Calculated properties

KBa3Ce3PaAs8 [No. 166], temperature: 600, bands: hse06, carriers: holes, doping: 19 / AMSET without the carriers' screening of phonons (r2SCAN's bands fitted to HSE06's, with spin-orbit coupling) / AMSET thermopower at 600 K for 10¹⁹ cm⁻³ hole doping: 499 μV/K / (S²σ)_max for hole doping (AMSET, T = 600 K): 9.4 μW/(cm K²) / p-type PF_max (AMSET, best axis, 600 K): 9.7 μW/(cm K²) / ratio of the maximum p-type power factor along the best axis to the worst-axis power factor at the same carrier concentration (AMSET, 600 K): 1.1 / maximum p-type thermoelectric figure of merit at 600 K (assumed κ_L): 0.42
HfSe2 [P-3m1], temperature: 600, bands: hse06, carriers: holes, doping: 19 / AMSET without the carriers' screening of phonons (r2SCAN's bands fitted to HSE06's, with spin-orbit coupling) / AMSET thermopower at 600 K for 10¹⁹ cm⁻³ hole doping: 330 μV/K / (S²σ)_max for hole doping (AMSET, T = 600 K): 8.8 μW/(cm K²) / p-type PF_max (AMSET, best axis, 600 K): 10.2 μW/(cm K²) / ratio of the maximum p-type power factor along the best axis to the worst-axis power factor at the same carrier concentration (AMSET, 600 K): 1.7 / maximum p-type thermoelectric figure of merit at 600 K (assumed κ_L): 0.34